At the r2SCAN+rVV10 with HSE06 band edges level, antisite selenium on the antimony sublattice (Se_{Sb}) in YSbSe3 [P21/m] shows a no-phonon line energy for hole trapping by the defect in charge state -2 of 0.80 eV, a Franck-Condon shift d_FC for capture of a hole by a center of charge -2 of 0.52 eV, a mean phonon energy of the q → q + 1 hole-capture transition with q = -2 of 5 meV, a HR factor S, lower limit (h⁺ capture, charge state -2) of 112.5 and a classical NMP hole-capture barrier (initial charge state -2) of 0.04 eV.
At the r2SCAN with HSE06 band edges level, substitutional molybdenum on the tin site (Mo_{Sn}) in rutile tin dioxide (remark: further charges may be stable) shows a no-phonon line energy for hole trapping by the defect in charge state +1 of 1.43 eV, a Franck-Condon shift d_FC for capture of a hole by a center of charge +1 of 0.77 eV, a mean phonon energy of the q → q + 1 hole-capture transition with q = +1 of 75 meV, a HR factor S, lower limit (h⁺ capture, charge state +1) of 10.3, a classical NMP hole-capture barrier (initial charge state +1) of 0.14 eV and a PL peak position for radiative hole capture by the +1 charge state of 0.66 eV.
According to r2SCAN with HSE06 band edges, Nb on Mo's site in ZnMo2O7 [P21] (site 2a at 0.39 0.62 0.34) (remark: further charges may be stable) has a zero-phonon line for electron capture in charge state 0 of 3.09 eV, a lattice relaxation energy for electron capture by the 0 charge state of 1.39 eV, an average phonon energy for electron capture in charge state 0 of 52 meV, a lower bound on the Huang–Rhys factor S for electron capture in charge state 0 of 26.8, a classical CC-diagram barrier to nonradiative electron trapping by a defect of charge 0 of 0.52 eV and a peak photon energy emitted if electron capture by the 0 charge state is radiative of 1.70 eV.
At the r2SCAN with HSE06 band edges level, substitutional zirconium on the lanthanum site (Zr_{La}) in NbLaCa2O6 [Pc] (remark: further charges may be stable) shows a no-phonon line energy for hole trapping by the defect in charge state 0 of 4.16 eV, a Franck-Condon shift d_FC for capture of a hole by a center of charge 0 of 0.97 eV, a mean phonon energy of the q → q + 1 hole-capture transition with q = 0 of 71 meV, a HR factor S, lower limit (h⁺ capture, charge state 0) of 13.7, a classical NMP hole-capture barrier (initial charge state 0) of 2.61 eV and a PL peak position for radiative hole capture by the 0 charge state of 3.19 eV.
According to r2SCAN with HSE06 band edges, substitutional silicon on the gallium site (Si_{Ga}) in Al2GaCu3Se6 [C2] (remark: further charges may be stable) has a no-phonon line energy for hole trapping by the defect in charge state -1 of 1.62 eV, a Franck-Condon shift d_FC for capture of a hole by a center of charge -1 of 0.62 eV, a PL peak position for radiative hole capture by the -1 charge state of 1.01 eV and a full width at half maximum of the emission band at 300 K for hole capture at charge -1 of 0.42 eV.
At the r2SCAN+rVV10 with HSE06 band edges level, a carbon vacancy defect (Vac_{C}) in C14H10N6S4Zn [P21212] (4c site (0.1, 0.3, 0.12)) (remark: further charges may be stable) shows a zero-phonon line for electron capture in charge state +1 of 2.15 eV, a lattice relaxation energy for electron capture by the +1 charge state of 0.37 eV, an average phonon energy for electron capture in charge state +1 of 115 meV, a classical CC-diagram barrier to nonradiative electron trapping by a defect of charge +1 of 2.17 eV, a peak photon energy emitted if electron capture by the +1 charge state is radiative of 1.79 eV and an emission FWHM at 300 K for electron capture in charge state +1 of 0.49 eV.
According to r2SCAN with HSE06 band edges, interstitial Ge in Hf3GeO8 [P-43m] has a no-phonon line energy for hole trapping by the defect in charge state -1 of 3.99 eV, a Franck-Condon shift d_FC for capture of a hole by a center of charge -1 of 1.30 eV, a PL peak position for radiative hole capture by the -1 charge state of 2.68 eV and a full width at half maximum of the emission band at 300 K for hole capture at charge -1 of 0.68 eV.
According to r2SCAN with HSE06 band edges, In vacancy in Sr2InTaO6 [C2/m] (remark: further charges may be stable) has a zero-phonon line for electron capture in charge state +1 of 4.05 eV and a lattice relaxation energy for electron capture by the +1 charge state of 3.59 eV.